Simulation summary

| Crystal | Symmetry | Functional | Result |
|---|---|---|---|
| Pd9InGa2 | P4/mmm | r²SCAN | convex hull distance ΔE_hull 54 meV/atom; E_coh 4.20 eV/atom; density of states at the Fermi level 0.78 per eV per atom; bare Sommerfeld coefficient 22.0 mJ/(mol K²); D_calc 11.1 g/cm3 |
| tetragonal Rb-K-Al-Sn compound RbKAl2Sn2 | P4mm | r²SCAN | convex hull distance ΔE_hull 33 meV/atom; E_coh 2.77 eV/atom; density of states at the Fermi level 0.18 per eV per atom; bare Sommerfeld coefficient 2.46 mJ/(mol K²); D_calc 3.67 g/cm3; energy of formation including the spin-orbit interaction -0.217 eV/atom |
| orthorhombic Sc-Pt-Al compound ScPtAl | Pnma | r²SCAN | convex hull distance ΔE_hull 0.0 meV/atom; E_coh 5.67 eV/atom; density of states at the Fermi level 0.44 per eV per atom; bare Sommerfeld coefficient 3.12 mJ/(mol K²); D_calc 8.46 g/cm3; energy of formation including the spin-orbit interaction -1.229 eV/atom |
| tetragonal Fe-Pt-Au compound Fe2Pt3Au | P4/mmm | r²SCAN | convex hull distance ΔE_hull 31 meV/atom; E_coh 5.20 eV/atom; density of states at the Fermi level 0.66 per eV per atom; bare Sommerfeld coefficient 9.30 mJ/(mol K²); D_calc 16.75 g/cm3; energy of formation including the spin-orbit interaction -0.223 eV/atom |
| tetragonal Ta-Rh-Zn compound TaRh5Zn4 | P4/mmm | r²SCAN | convex hull distance ΔE_hull 94 meV/atom; E_coh 4.61 eV/atom; density of states at the Fermi level 0.39 per eV per atom; bare Sommerfeld coefficient 9.1 mJ/(mol K²); D_calc 11.41 g/cm3; energy of formation including the spin-orbit interaction -0.509 eV/atom |
| orthorhombic Mg-Ru-Ga compound MgRu6Ga5 | Immm | r²SCAN | convex hull distance ΔE_hull 25 meV/atom; E_coh 4.75 eV/atom; density of states at the Fermi level 0.79 per eV per atom; bare Sommerfeld coefficient 22.2 mJ/(mol K²); D_calc 9.86 g/cm3 |
| monoclinic TcAg3I2Cl6 | C2/m | r2SCAN+rVV10 | convex hull distance ΔE_hull 24 meV/atom; E_coh 2.94 eV/atom; density of states at the Fermi level 0.36 per eV per atom; bare Sommerfeld coefficient 10.2 mJ/(mol K²); D_calc 4.83 g/cm3; energy of formation including the spin-orbit interaction -0.697 eV/atom |
| Ta3VRu | C2/m | r²SCAN | convex hull distance ΔE_hull 70 meV/atom; E_coh 7.20 eV/atom; density of states at the Fermi level 0.58 per eV per atom; bare Sommerfeld coefficient 6.80 mJ/(mol K²); D_calc 14.31 g/cm3; energy of formation including the spin-orbit interaction -0.235 eV/atom |